Simulation summary

With r2SCAN+U+rVV10, we obtain for monoclinic Br6InMn2Na [C2/c, No. 15] a mean Bader basin volume (Na) of 9.8 Å³, a mean Bader basin volume (Mn) of 15.4 Å³, a mean Bader basin volume (In) of 31.0 Å³ and a mean Bader basin volume (Br) of 42.4 Å³. Calculations on PbS [P63/mmc] with r2SCAN+rVV10 shifted to the HSE06 gap yield a refractive index at 589 nm (across c) of 3.24 and a refractive index at 589 nm (along c) of 4.44. In experiments on PbS (Fm-3m), the refractive index is 4.1 (bulk) and the refractive index is 3.88 (at 413.3 nm). With r2SCAN+rVV10 and r2SCAN, we obtain for BaSrTeS [R3m] a largest longitudinal e of 0.14 C/m², a largest longitudinal d of 1.9 pC/N, a largest shear d of 3.1 pC/N, a size of hydrostatic d of 1.2 pC/N, a largest longitudinal g of 18.5 mV m/N and a largest thickness coupling k2 of 0.2 %. With rev-vdW-DF2, we obtain for trigonal AgCo [P3m1, No. 156] a density of states within about 0.2 eV of the Fermi level of 0.622 states/eV per atom, a mean Fermi velocity of 4.495 10⁵ m/s, a spin polarisation near the Fermi level of -51.45 % and a largest spin moment on one atom of 1.729 μB. With r2SCAN+rVV10, we obtain for Na3USn2Se6 [C2/m] a mean Bader basin volume (Na) of 9.8 Å³, a mean Bader basin volume (U) of 20.0 Å³, a mean Bader basin volume (Sn) of 23.1 Å³ and a mean Bader basin volume (Se) of 36.1 Å³. With r2SCAN, we obtain for rhombohedral IK2O6Sc [R-3m, No. 166] a volume of 14 Å³/atom. Calculations on rhombohedral Co2Si3V [R3m, No. 160] (ε_[0001] = +1%, uniaxial) with r2SCAN yield a lattice constant a of 3.733 Å, a lattice constant c of 19.25 Å, a density of 5.425 g/cm³, a mean distance to the nearest neighbour of 2.308 Å, a shortest distance from Si to its first shell of neighbours of 2.308 Å and a longest distance from Si to its first shell of neighbours of 2.750 Å. Calculations on positive charge carriers (holes) in orthorhombic Bi2S2Se [Immm, No. 71] with HSE06 + SOC yield a highest power factor over relaxation time (300 K) of 13 ×10¹⁰ W/(m K² s), a highest power factor over relaxation time (600 K) of 35 ×10¹⁰ W/(m K² s) and a highest power factor over relaxation time (900 K) of 51 ×10¹⁰ W/(m K² s). With r2SCAN, we obtain for hexagonal Hf6NiSn2 [P-62m, No. 189] an electrons per atom (filled shells, Sn 5p) of 3.0 and a band centre from the Fermi level (filled shells, Sn 5p) of -3.03 eV. Calculations on W2Ir3B5 [Imm2] with r2SCAN yield a plasma frequency of 4.13 eV, a rms Fermi velocity of 5.14 ×10⁵ m/s, a resistivity times mean free path of 15.8 ×10⁻¹⁶ Ω m², a lowest plasma frequency of 3.42 eV, a highest plasma frequency of 4.58 eV and a resistivity times mean free path along best axis of 13.8 ×10⁻¹⁶ Ω m². With r2SCAN + SOC, we obtain for electrons in cubic perovskite CsCaBr3 [Pm-3m] a Seebeck coefficient at 600 K (doping 1e+18 per cm³) of -676 μV/K, a Seebeck coefficient at 600 K (doping 1e+19 per cm³) of -478 μV/K, a Seebeck coefficient at 600 K (doping 1e+20 per cm³) of -284 μV/K and a Seebeck coefficient at 600 K (doping 1e+21 per cm³) of -116 μV/K. Calculations on tetragonal Hf6InTi [P4/mmm, No. 123] with r2SCAN yield a permittivity at 633 nm (ε1) of -4.7 and a permittivity at 633 nm (ε2) of 22. With r2SCAN, we obtain for rhombohedral Li4N2Zn [R-3m, No. 166] (elements: metals) an energy of the cheapest swap of two unlike atoms of 1.07 eV. Calculations on monoclinic Ag2Br8PbRu [P2/m, No. 10] with r2SCAN+rVV10 yield a mean Bader basin volume (Ag) of 19.7 Å³, a mean Bader basin volume (Pb) of 24.5 Å³, a mean Bader basin volume (Ru) of 14.3 Å³ and a mean Bader basin volume (Br) of 32.3 Å³. With LDA, we obtain for the monoclinic Ni2Zr5 (100) surface [C2/c, No. 15] (7.6 Å slab) (remark: doubtful: it includes the strain energy of another functional's geometry) a surface energy of 2.0 J/m2. With r2SCAN, we obtain for GdNiSb2 [P4/nmm] a reflectance (450 nm) of 47 %, a reflectance (550 nm) of 46 %, a reflectance (633 nm) of 51 % and a reflectance (650 nm) of 52 %. Calculations on NbCr2 on GaN (0001) with r2SCAN yield an interface energy of 1.47 J/m². Calculations on the Os (0001)/Mo2N (100) interface with r2SCAN+rVV10 yield a work of separation of 4.44 J/m², a work of adhesion (at most twice the metal's surface energy) of 4.44 J/m², a contact angle of 77.5 degrees and a spacing of 2.24 Å. With r2SCAN, we obtain for cubic CdLu3N [Pm-3m, No. 221] a mean Bader charge (Lu) of 1.45 e, a mean Bader charge (Cd) of -2.31 e and a mean Bader charge (N) of -2.05 e. With PBEsol, we obtain for the orthorhombic tungsten monoboride (150) surface a surface energy of 3.1 J/m2. With r2SCAN+rVV10 with HSE06 band edges, we obtain for N substituting for As in monoclinic As3Ge2Si [C2/m, No. 12] (most favourable growth environment for this defect, position 4i, (x, y, z) = (0.34, 0, 0.33)) a formation energy with Fermi level at valence band top (charge 0) of 2.42 eV. Calculations on triclinic C24H24N2O8 [P-1, No. 2] with r2SCAN+rVV10 yield a calculated band gap of 2.5 eV. With r2SCAN+rVV10, we obtain for trigonal Br6HgRbTa [P-31c, No. 163] a nearest neighbours (Ta–Br) of 2.52 Å, a nearest neighbours (Hg–Br) of 3.47 Å and a nearest neighbours (Rb–Br) of 3.53 Å. Calculations on monoclinic Ba8GeSn2 [C2/m, No. 12] with r2SCAN yield a sizes of spin moments (with spin-orbit coupling, Ba) of 0.14 μB and a net spin moment (with spin-orbit coupling) of 3.87 μB per formula unit.